DFT results

compound & space group & case & method & result \\
\hline
Ca4GeSe5 & I4 & - & r²SCAN+rVV10 & G-modulus 34.0 GPa; Young's modulus E 83.5 GPa; Poisson's ratio ν 0.23; ρ_calc 4.10 g/cc; modulus of hydrostatic compression 51.5 GPa; universal anisotropic index 0.74 \\
MgZn2In & Amm2 & - & r2SCAN & hyperbolic bandwidth 0.00 eV; mean imaginary dielectric constant ε₂ due to interband transitions at wavelengths of 800 to 2500 nm 47 \\
InSiO3 & P-31m & temperature: 300 & HSE06 & lattice thermal conductivity (LTC) along the highest-LTC direction, HSE06-BTE, 300 K 30.60 W/m-K; HSE06-BTE average κ_lat at 300 K with no isotope scattering 27.16 W/m-K; fractional four-phonon scattering rate Γ_4/Γ_tot of heat-carrying phonons at 300 K from the HSE06 Boltzmann transport equation (BTE) 3.0 %; HSE06 BTE mean free path Λ_50 at 50% thermal conductivity accumulation at 300 K 328.4 nm; aa component of the lattice thermal conductivity tensor at 300 K (phonon Boltzmann equation, DFT-HSE06) 30.60 W/m-K; bb component of the lattice thermal conductivity tensor at 300 K (BTE with HSE06 force constants) 30.60 W/m-K \\
RbAg3Cd(CN)6 & P312 & - & r2SCAN & phonon frequency ω of the mode with the highest Raman intensity 2225 cm^-1; area percentage of the strongest Raman peak 47; Raman scattering efficiency S of the strongest mode 210 ×10⁻⁹ per cm per sr; Raman scattering efficiency dS/dΩ summed over all modes 440 ×10⁻⁹ per cm per sr; mean optical dielectric constant 2.80 \\